{"compound": "CuSc6Br10", "space_group": "P-1", "method": "r²SCAN+rVV10", "energy above hull [meV/atom]": 0.0, "cohesive energy [eV/atom]": 4.21, "states at Fermi level [per eV per atom]": 0.41, "unenhanced Sommerfeld coefficient [mJ/(mol K²)]": 16.5, "density [g/cm³]": 4.27}